DFT results

We ran r2SCAN meta-GGA on monoclinic Co2Se3 (P2_1/m) (under uniaxial strain of -0.5% in the [001] direction) and found that its lattice parameter along the a axis is 6.137 Å, its lattice parameter b is 3.499 Å, its c is 8.239 Å, its density is 6.834 g/cm³, its mean nearest-neighbour (NN) spacing is 2.347 Å and its d_min(Co–first shell) is 2.325 Å.
We ran PET-OMat-S (machine-learned potential) on monoclinic Ti2NbV2Fe (C2/m) and found that its lowest zone-center optical phonon frequency (negative if imaginary) is 106.2 cm-1.